Calculated properties

Hf2Co3Cu4 (space group Fmmm) was studied in r²SCAN + spin-orbit coupling, where its spin magnetisation equals 0.35 T.
Within r²SCAN + spin-orbit coupling, HfCo4Ru (space group F-43m) is found to have a spin magnetisation of 1.18 T.
Within r²SCAN + spin-orbit coupling, V$_{3}$CrMg$_{2}$S$_{8}$ (space group R$\bar{3}$m) is found to have a spin magnetisation of 0.39 T.
Ga$_{3}$Fe$_{3}$Mn$_{2}$ (space group Pmmm) was studied in r²SCAN + spin-orbit coupling, where its spin magnetisation equals 1.52 T.